First-principles data

When the Ba-Ag-Sn compound Ba3Ag2Sn9 (space group Immm) is calculated with r2SCAN, the colour CIELAB (L*) is 82, the colour CIELAB (a*) is 0.00, the colour CIELAB (b*) is 1 and the colour CIELAB (C*) is 1.
We ran PBEsol on Cd5HgS3Te2Se (space group Cm) and found that its computed band gap is 0.25 eV.